{"formula": "WMoO6", "sg": "Pc, monoclinic", "xc": "r2SCAN meta-GGA", "magnetic moment per formula unit [μB]": 0.00}